- Ba2LaPuO6 (P21/c): r²SCAN shortest Pu–O bond length 2.14 Å, shortest La–O bond length 2.39 Å, shortest Ba–O bond length 2.68 Å
- Sc3Pt4Al4 (Immm): r²SCAN shortest Pt–Al bond length 2.51 Å, shortest Sc–Pt bond length 2.91 Å
- NaErMgCl6 (P-31c): r2SCAN+rVV10 shortest Mg–Cl bond length 2.50 Å, shortest Er–Cl bond length 2.61 Å, shortest Na–Cl bond length 2.80 Å
- CeTiO4 (P2/c): r²SCAN shortest Ti–O bond length 1.86 Å, shortest Ce–O bond length 2.25 Å
- Sc4CoRu (P4/mmm): r²SCAN shortest Sc–Co bond length 2.72 Å, shortest Sc–Ru bond length 2.73 Å
- SrCoTeO6 (C2): r2SCAN+U shortest Co–O bond length 1.84 Å, shortest Te–O bond length 1.92 Å, shortest Sr–O bond length 2.52 Å
- VRuAs (Pnma): r²SCAN shortest Ru–As bond length 2.39 Å, shortest V–As bond length 2.63 Å
- W3Mn8Al (P3m1): r²SCAN nearest-neighbour Mn–Mn distance 2.33 Å, shortest W–Mn bond length 2.76 Å, nearest-neighbour W–W distance 2.76 Å, shortest Mn–Al bond length 2.80 Å
- TaMo4 (I4/mmm): r²SCAN nearest-neighbour Mo–Mo distance 2.71 Å, shortest Ta–Mo bond length 2.79 Å
- KMnAcCl6 (P-31c): r2SCAN+U+rVV10 shortest Mn–Cl bond length 2.55 Å, shortest Ac–Cl bond length 2.89 Å, shortest K–Cl bond length 3.09 Å
- Y6Ge2Se3S (C2/m): r²SCAN shortest Y–Ge bond length 2.79 Å, shortest Y–S bond length 2.85 Å, shortest Y–Se bond length 2.94 Å
- La2RhP (Amm2): r²SCAN shortest Rh–P bond length 2.87 Å, shortest La–Rh bond length 3.02 Å
- SrBiCoRuO6 (Pc): r2SCAN+U shortest Ru–O bond length 1.89 Å, shortest Co–O bond length 2.04 Å, shortest Bi–O bond length 2.22 Å, shortest Sr–O bond length 2.46 Å
- K3MnZr2S6 (C2/m): r²SCAN shortest Zr–S bond length 2.61 Å, shortest Mn–S bond length 2.64 Å, shortest K–S bond length 3.11 Å
- Rb3Cu2HgCl9 (P-3m1): r2SCAN+rVV10 shortest Cu–Cl bond length 2.41 Å, shortest Hg–Cl bond length 2.61 Å, shortest Rb–Cl bond length 3.47 Å
- Cr(SO4)F (C2/c): r2SCAN+U shortest S–O bond length 1.47 Å, shortest Cr–F bond length 1.92 Å
- Ti4Nb3Al9 (P4/mmm): r²SCAN nearest-neighbour Al–Al distance 2.81 Å, shortest Ti–Al bond length 2.81 Å, shortest Ti–Nb bond length 2.81 Å
- alpha-Zn3V2O8: r²SCAN shortest V–O bond length 1.70 Å, shortest Zn–O bond length 2.01 Å
- La4RhSi3 (Pmm2): r²SCAN shortest Rh–Si bond length 2.50 Å, nearest-neighbour Si–Si distance 2.51 Å, shortest La–Rh bond length 3.11 Å, shortest La–Si bond length 3.12 Å
- BaNiIrGe2 (I-4m2): r²SCAN shortest Ir–Ge bond length 2.40 Å, shortest Ni–Ge bond length 2.40 Å, shortest Ba–Ge bond length 3.43 Å
- TbTc2 (P63/mmc): r²SCAN nearest-neighbour Tc–Tc distance 2.61 Å, shortest Tb–Tc bond length 3.14 Å
- CoSbSe (Pmn21): r²SCAN shortest Co–Se bond length 2.40 Å, shortest Co–Sb bond length 2.49 Å
- NaScNp2O8 (Cmmm): r²SCAN shortest Np–O bond length 1.93 Å, shortest Sc–O bond length 2.12 Å, shortest Na–O bond length 2.24 Å
- La3GeSb (Cmcm): r2SCAN+rVV10 shortest La–Ge bond length 2.96 Å, shortest La–Sb bond length 3.34 Å